First-principles data

r2SCAN+D4 run on indium gallium aluminum antimonide (InGaAl2Sb4) (P-4m2) finished: cell volume = 242.9 Å³, number of formula units Z = 1
HSE06 hybrid DFT run on LiAuBr4 (P-42c) finished: cell volume (Z = 2) = 389.9 Å³
DFT (PBEsol) run on CoNi2Pt2Pd (I-4m2) finished: cell volume (Z = 4) = 306.7 Å³, volume per atom = 12.78 Å³
r2SCAN meta-GGA run on BaHfV2O8 (P-3m1) finished: cell volume = 198.5 Å³, number of atoms in the cell = 12, volume per atom = 16.54 Å³
DFT (PBEsol) run on Al5P4As (I-4) finished: cell volume (20 atoms) = 418.1 Å³
optB88-vdW run on yttrium iron silicide (YFeSi) (P4/nmm) finished: cell volume = 105.5 Å³, number of formula units Z = 2
r2SCAN meta-GGA run on cadmium cobalt oxide (CdCoO3) (Pnma) finished: cell volume (20 atoms) = 210.0 Å³
r2SCAN meta-GGA run on Ac3Mg2NbO9 (P-3c1) finished: cell volume (Z = 2) = 396.0 Å³, volume per atom = 13.20 Å³
DFT-LDA run on In4P3Sb (P-43m) finished: cell volume = 213.8 Å³, number of formula units Z = 1
r2SCAN meta-GGA run on ZnBe2Si3N6 (Cm) finished: cell volume = 216.5 Å³, number of atoms in the cell = 24, volume per atom = 9.020 Å³
GFN1-xTB (tight binding) run on MgBe3Se4 (P-43m) finished: cell volume = 149.0 Å³, number of atoms in the cell = 8
r2SCAN+rVV10 run on cesium palladium telluride (Cs2PdTe2) (Pbam) finished: cell volume (Z = 2) = 430.6 Å³